Simulation summary

Within r2SCAN+rVV10 with HSE06 band edges, Fm-3m Rh(110) on R-3m RbNdSe2(0001) (remark: this method failed a lab check: a barrier's change between two metals on one substrate; 4f levels left out) is found to have an electron injection barrier of 2.43 eV and a hole injection barrier of 0.08 eV.
Ir on SiGe(001) was studied in r2SCAN with HSE06 band edges, where its electron injection barrier equals 0.839 eV and its hole injection barrier equals 0.195 eV.
Within r2SCAN with HSE06 band edges, a MoAl₅/6H-SiC(0001) stack (remark: this method failed its lab check) is found to have an electron injection barrier of 1.23 eV and a hole injection barrier of 1.68 eV.
Within r2SCAN+rVV10 with HSE06 band edges, the cubic ScPd₃(110)/cubic indium antimonide (110) interface (remark: this method failed a lab check: a barrier's change between two metals on one substrate) is found to have an electron injection barrier of -0.06 eV.
Within r2SCAN with HSE06 band edges, a TaV₂/aluminum phosphide (001) stack (remark: this method failed its lab check) is found to have an electron injection barrier of 0.70 eV and a hole injection barrier of 1.55 eV.
Within r2SCAN+rVV10 with HSE06 band edges, the orthorhombic BaPd(010)/monoclinic zirconia(110) interface (remark: this method failed a lab check: a barrier's change between two metals on one substrate) is found to have an electron injection barrier of 0.807 eV and a hole injection barrier of 4.39 eV.
Within r2SCAN with HSE06 band edges, a Gd₃Si₅/InGaP₂(001) stack (remark: this method failed a lab check: a barrier's change between two contacts on one III–V crystal; this method failed a lab check: a barrier's change between two nitrides or other such compounds on Si or Ge; 4f levels left out) is found to have an electron injection barrier of 0.680 eV and a hole injection barrier of 1.05 eV.
Se in place of Si at the interface of C54-TiSi2(111) on Si(001) (1.12×10¹⁴ per cm²) was studied in HSE06 (remark: an idealized interface; the same calculation in r2SCAN failed its lab check), where its electron Schottky barrier height equals 0.50 eV and its φB,p equals 0.65 eV.
Within r2SCAN with HSE06 band edges, Ni3Sn4 on ZnO(10-10) (remark: this method failed its lab check) is found to have an electron injection barrier of 0.08 eV and a hole injection barrier of 2.41 eV.
the β-W(110)/monoclinic zirconium trisulfide (001) interface was studied in r2SCAN+rVV10 with HSE06 band edges (remark: this method failed a lab check: a barrier's change between two metals on one substrate), where its electron injection barrier equals -0.01 eV and its hole injection barrier equals 1.98 eV.
the orthorhombic ZrPtGe(001)/hexagonal aluminum nitride (101̄0) interface was studied in r2SCAN+rVV10 with HSE06 band edges (remark: this method failed a lab check: a barrier's change between two metals on one substrate), where its electron injection barrier equals 3.02 eV and its hole injection barrier equals 2.62 eV.
the rhombohedral trinickel diselenide (101̄1)/cubic barium zirconate (100) interface was studied in r2SCAN+rVV10 with HSE06 band edges (remark: this method failed a lab check: a barrier's change between two metals on one substrate), where its electron injection barrier equals 1.60 eV and its hole injection barrier equals 3.08 eV.
a molybdenum phosphide/Ga₂AsSb(001) stack was studied in r2SCAN with HSE06 band edges (remark: this method failed its lab check), where its electron injection barrier equals 0.28 eV and its hole injection barrier equals 0.13 eV.
I4/mmm In(001) on P42/nmc ZrO2(001) was studied in r2SCAN+rVV10 with HSE06 band edges (remark: this method failed a lab check: a barrier's change between two metals on one substrate), where its electron injection barrier equals 0.94 eV and its hole injection barrier equals 4.76 eV.
Within r2SCAN with HSE06 band edges, Hf2Ga3 on Ge(001) (remark: this method failed its lab check) is found to have an electron injection barrier of 0.45 eV and a hole injection barrier of 0.20 eV.
Ni5Ga3 on ZnSe(110) was studied in r2SCAN with HSE06 band edges (remark: this method failed its lab check), where its electron injection barrier equals 0.94 eV and its hole injection barrier equals 1.35 eV.
a ZrVSi/3C-SiC(110) stack was studied in r2SCAN with HSE06 band edges (remark: this method failed its lab check), where its electron injection barrier equals 0.63 eV and its hole injection barrier equals 1.59 eV.
CrSi on Si(111), with segregated Be was studied in r2SCAN with HSE06 band edges (remark: this method failed its lab check), where its electron injection barrier equals 0.51 eV and its hole injection barrier equals 0.61 eV.
a ScIr₂/silicon(110) stack was studied in r2SCAN with HSE06 band edges (remark: this method failed its lab check), where its electron injection barrier equals 0.50 eV and its hole injection barrier equals 0.62 eV.
the hexagonal samarium(0001)/cubic boron phosphide (110) interface was studied in r2SCAN+rVV10 with HSE06 band edges (remark: this method failed a lab check: a barrier's change between two metals on one substrate; 4f levels left out), where its electron injection barrier equals 1.33 eV and its hole injection barrier equals 0.616 eV.
a niobium digermanide/SiGe(110) stack was studied in r2SCAN with HSE06 band edges, where its electron injection barrier equals 0.657 eV and its hole injection barrier equals 0.377 eV.
Within r2SCAN+rVV10 with HSE06 band edges, the trigonal discandium carbide (011̄1)/rhombohedral silver indium oxide (011̄2) interface (remark: this method failed a lab check: a barrier's change between two metals on one substrate) is found to have an electron injection barrier of -0.49 eV and a hole injection barrier of 2.11 eV.
a ScZn/6H-SiC(0001̄) stack was studied in r2SCAN with HSE06 band edges (remark: this method failed its lab check), where its electron injection barrier equals 0.78 eV and its hole injection barrier equals 2.13 eV.
Within r2SCAN+rVV10 with HSE06 band edges, C2/m CuAl(001) on I-42d MgSiAs2(001) (remark: this method failed a lab check: a barrier's change between two metals on one substrate) is found to have an electron injection barrier of 0.94 eV and a hole injection barrier of 0.81 eV.
an erbium arsenide/4H-SiC(0001̄) stack was studied in r2SCAN with HSE06 band edges (remark: this method failed its lab check; 4f levels left out), where its electron injection barrier equals 2.78 eV and its hole injection barrier equals 0.36 eV.
Within r2SCAN with HSE06 band edges, a gadolinium disilicide/silicon(100) stack, with P segregation (remark: this method failed its lab check; 4f levels left out) is found to have an electron injection barrier of 0.37 eV and a hole injection barrier of 0.75 eV.
Within r2SCAN+rVV10 with HSE06 band edges, the trigonal tantalum hemicarbide (0001)/cubic rubidium sulfide (111) interface (remark: this method failed a lab check: a barrier's change between two metals on one substrate) is found to have an electron injection barrier of 2.45 eV and a hole injection barrier of 0.51 eV.
an iridium oxide/3C-SiC(100) stack was studied in r2SCAN with HSE06 band edges (remark: this method failed its lab check), where its electron injection barrier equals 0.64 eV and its hole injection barrier equals 1.58 eV. Experimentally, IrO2 on SiC (4H) has a Schottky barrier for electrons of 1.64 eV (298 K, as-deposited contact, zero-bias apparent barrier, I-V).
the cubic yttrium monoselenide (100)/cubic silver bromide (100) interface was studied in r2SCAN+rVV10 with HSE06 band edges (remark: this method failed a lab check: a barrier's change between two metals on one substrate), where its electron injection barrier equals -0.29 eV and its hole injection barrier equals 2.23 eV.
Within r2SCAN+rVV10 with HSE06 band edges, monolayer GaSe on Ga(010) (remark: this method failed a lab check: a barrier's change between two contacts, against spectra) is found to have an electron injection barrier of 1.026 eV and a hole injection barrier of 1.962 eV.
Within r2SCAN+rVV10 with HSE06 band edges, the hexagonal titanium(101̄1)/antifluorite lithium oxide (111) interface (remark: this method failed a lab check: a barrier's change between two metals on one substrate) is found to have an electron injection barrier of 2.44 eV and a hole injection barrier of 4.23 eV.
Within r2SCAN+rVV10 with HSE06 band edges, the hexagonal tantalum disilicide (0001)/α-AlAsO₄(0001) interface (remark: this method failed a lab check: a barrier's change between two metals on one substrate) is found to have an electron injection barrier of 0.53 eV and a hole injection barrier of 5.70 eV.